| Compound | Symmetry | Theory | C_V,m at 50 K [J/(mol K)] | C_V,m at 100 K [J/(mol K)] | C_V,m at 200 K [J/(mol K)] | C_V,m at 298 K [J/(mol K)] | C_V,m at 600 K [J/(mol K)] | C_V,m at 1000 K [J/(mol K)] |
|---|---|---|---|---|---|---|---|---|
| Ba4Nb2O9 | P63/m | r²SCAN | 90 | 172 | 266 | 309 | 354 | 366 |
| Ba2InO3Br | P4/nmm, tetragonal | r²SCAN | 55.3 | 102.9 | 142.1 | 156.8 | 169.4 | 172.9 |
| MgBeTe2 | I-42d | r²SCAN+rVV10 | 31.2 | 54.4 | 79.2 | 88.8 | 96.8 | 98.8 |
| Cs3(B12H12)Br | R-3m, rhombohedral | r²SCAN | 106 | 137 | 202 | 297 | 484 | 585 |